Formula, Symmetry, Method, Remark, Result
TaPb2Tl3S6, "C2/m, No. 12", r2SCAN with spin–orbit coupling, -, valence spin splitting 0.00 meV; valence spin splitting coefficient α 0.00 eV Å; conduction spin splitting 0.00 meV; conduction spin splitting coefficient α 0.00 eV Å
BiSrRbCl6, "P-31c, No. 163", r2SCAN+rVV10, -, mean electron effective mass 6.00 electron masses
Cu2Ba2Te2Se, "C2/m, No. 12", PET-OMat-S (machine-learned potential), -, volume 33.7 Å³ per atom
InZr2C, "R3m, No. 160", DFT-HSE06, -, density of states within about 0.2 eV of the Fermi level 0.209 states/eV per atom; mean Fermi velocity 6.764 10⁵ m/s
Bi2NiCa, "P4/nmm, No. 129", r2SCAN+rVV10, -, plasma frequency 5.39 eV; rms Fermi velocity 6.85 ×10⁵ m/s; resistivity times mean free path 13.9 ×10⁻¹⁶ Ω m²; lowest plasma frequency 1.81 eV; highest plasma frequency 6.47 eV; resistivity times mean free path along best axis 10.0 ×10⁻¹⁶ Ω m²
NpRbN2, "C2/m, No. 12", DFT-r2SCAN, -, site moments (Np) 1.70 μB; site moments (N) -0.11 μB
Ti4Ba2O9F2, "C2/m, No. 12", r2SCAN with spin–orbit coupling, -, valence spin splitting 0.00 meV; valence spin splitting coefficient α 0.00 eV Å; conduction spin splitting 0.00 meV; conduction spin splitting coefficient α 0.00 eV Å
Sr2Rh3PdGa4, P-4m2, DFT-r2SCAN, -, states at the Fermi level per eV per atom of its element (Sr 4d) 0.29; states at the Fermi level per eV per atom of its element (Rh 4d) 0.38; states at the Fermi level per eV per atom of its element (Pd 4d) 0.10; states at the Fermi level per eV per atom of its element (Ga 4s) 0.057; states at the Fermi level per eV per atom of its element (Ga 4p) 0.38
Ir(111) bonded to baddeleyite-type ZrO2(001), -, r2SCAN+rVV10, -, spacing 1.96 Å
Sn2C, "P-3m1, No. 164", DFT-r2SCAN, the magnetic order is undecided, largest atomic moment 0.20 μB; magnetisation 0.01 T; size of the spin polarisation at Fermi level 1 %
Co5Hf4Sc, "P4/mmm, No. 123", r2SCAN with spin–orbit coupling, -, "orbital moments (spins along a, Sc) -0.006 μB"
MoSnCrO6, "P42nm, No. 102", r2SCAN+U, -, volume 11.1 Å³ per atom